ZrNbAl6 (space group Cmmm, #65) by MACE-MPA-0 (machine-learned potential) => cell volume (16 atoms) 259.7 Å³
BaPdP2O7 (space group C2/c, #15) by r2SCAN+rVV10 => cell volume (44 atoms) 618.2 Å³
CoMo11 (space group Immm, #71) by DFT-PBEsol => cell volume (24 atoms) 359.9 Å³
CuInTe2 (space group C2/m, #12) by DFT-PBE => cell volume 201.9 Å³, number of formula units Z 2